Simulation summary

Ba(ClO3)2·H2O (C2/c)
functional: DFT-r2SCAN
hole mass along the a-axis: 2.6 mₑ
hole mass along the b-axis: 8.8 mₑ

Ta-Fe-Pt-Sn compound Ta2FePtSn2 (I-42d)
functional: DFT-r2SCAN
mh (∥ ab): 1.1 mₑ
c-axis hole effective mass: 12 mₑ

francium lead fluoride Fr2PbF4 (I4/mmm)
functional: DFT-r2SCAN
mh (∥ ab): 0.43 mₑ

manganese vanadium iodide Mn3VI8 (R-3m)
functional: r2SCAN+U+rVV10
mh (∥ ab): 1.3 mₑ

NaGdSe2 (R-3m)
functional: r2SCAN+rVV10
mh (∥ ab): 0.88 mₑ
c-axis hole effective mass: 1.5 mₑ

CsB3O5 (P212121)
functional: DFT-r2SCAN
hole mass along the a-axis: 9.0 mₑ
c-axis hole effective mass: 12 mₑ
hole mass along the b-axis: 14 mₑ

BaAl2O7B2 (R32)
functional: DFT-r2SCAN
mh (∥ ab): 13 mₑ
c-axis hole effective mass: 4.0 mₑ

potassium iron oxide K2FeO4 (Pnma)
functional: r2SCAN+U
hole mass along the b-axis: 5.2 mₑ
c-axis hole effective mass: 27 mₑ

C14H12Br2O2 (P-1)
functional: r2SCAN+rVV10
mh* (7° from c): 3.1 mₑ
m* of holes at 6° from the a-axis: 4.0 mₑ
hole effective mass mh* at 7° from the b* axis: 19 mₑ

rubidium gold sulfide RbAuS3 (C2/c)
functional: r2SCAN+rVV10
valence-band hole effective mass at an angle of 7° to the reciprocal axis a*: 0.92 mₑ
mh* (7° from c): 2.6 mₑ
hole mass along the b-axis: 4.5 mₑ

PbSbS2Cl (P2_1/m)
functional: r2SCAN+rVV10
hole mass along the b-axis: 0.84 mₑ
m* of holes at 3° from the a-axis: 1.4 mₑ
valence-band hole effective mass at an angle of 3° to the reciprocal axis c*: 6.4 mₑ

C13H9ClO4 (P2_1)
functional: r2SCAN+rVV10
hole mass along the a-axis: 1.3 mₑ
hole mass along the b-axis: 30 mₑ